Computed values

At the TASK level, KBaHgSb (F-43m) (remark: doubtful) shows an imaginary refractive index (589 nm) of 1.755.